r2SCAN run on LiMn2RhPt2 (P4/mmm) finished: volume per atom = 14 A^3/atom
r2SCAN+rVV10 run on KHgInCl6 (P-31c) finished: energy above the ground-state hull = 16 meV atom⁻¹, cohesive energy (E_coh) = 2.80 eV per atom, density = 3.63 g/cm³, ΔHf (incl. SOC) = -1.441 eV per atom
r2SCAN run on Ag3P11 (Cm), at 600 K finished: lattice contribution to the thermal conductivity = 1.1 W m-1 K-1, lattice thermal conductivity κl in the absence of isotopic disorder = 1.1 W m-1 K-1, lattice thermal conductivity at a grain size of 100 nm = 0.75 W m-1 K-1, lattice thermal diffusivity (D_lat) = 0.55 mm²/s, constant-volume heat capacity = 1.94 MJ/(m³ K), Cv-weighted anharmonic phonon linewidth as % of frequency = 4.4
r2SCAN run on SrLa2TeO7 (P2_1/c) finished: shear modulus = 54.2 GPa, Young modulus = 138 GPa, Poisson's ratio σ = 0.27, density = 6.34 g/cm³, B = 100 GPa, universal anisotropy factor AU = 0.25